Simulation summary

Crystal, Space group, System, Functional, Remark, Result
monoclinic C10H6N2O4Se2, P21/c, -, r2SCAN with spin–orbit coupling, -, valence-band spin splitting 0.00 meV; α (VB spin splitting) 0.00 eV Å; energy separation of the spin-split conduction bands 0.00 meV; linear spin-splitting coefficient of the conduction band 0.00 eV Å
monoclinic InGa2Sb3, Cc, "nickel incorporated on the gallium sublattice, Wyckoff position 4a at (0.0, 0.42, -0.0), chemical potentials most favourable to the defect", r2SCAN+rVV10 with HSE06 band edges, -, midgap formation energy 1.31 eV
La3YN4, P2/c, -, r2SCAN shifted to the HSE06 gap, -, calculated absorption onset relative to the band gap 0.02 eV; absorption threshold for vertical transitions at α = 10 μm⁻¹ 1.16 eV; α_direct at λ = 589 nm 18 per μm; ideal solar cell efficiency for a 0.5 μm thick absorber with direct absorption only 27.5 %
orthorhombic Y4Co3Ge8, Pmm2, -, r2SCAN, -, closest Co–Ge contact distance 2.24 Å; d_NN(Ge–Ge) 2.53 Å; closest Y–Ge contact distance 2.99 Å
glassy O75W25, -, -, r2SCAN+rVV10, a learned potential made the glass; the cells have voids, longitudinal wave velocity 2.23 km s⁻¹; transverse acoustic velocity 1.32 km s⁻¹
monoclinic CaMnO2Br, C2/m, -, r2SCAN+U, -, net spin moment 0.00 Bohr magnetons per atom
monoclinic K2Li3IrO6, C2/m, -, r2SCAN, -, net spin moment 0.00 Bohr magnetons per atom
monoclinic Cd3PFI2, Pm, -, r2SCAN, -, effective mass of electrons 0.21 m0
orthorhombic Hf4CN, Imma, -, r2SCAN, -, interband ε_2 averaged over 800–2500 nm 35
tetragonal Nb5CuAl4, P4/mmm, (110) in-plane biaxial strain of +0.8%, r2SCAN, -, volume 16.3 Å3/atom
monoclinic Al(OH)2Cl·2H2O, C2/c, -, r2SCAN+rVV10, without LO-TO splitting, ω_max(Γ) 3745 1/cm
triclinic ZnGa2SeS3, P1, electron carriers, r2SCAN with spin–orbit coupling, -, thermopower at 600 K for a doping level of 1e+18 cm⁻³ -398 uV/K; thermopower at 600 K for a doping level of 1e+19 cm⁻³ -209 uV/K; thermopower at 600 K for a doping level of 1e+20 cm⁻³ -79 uV/K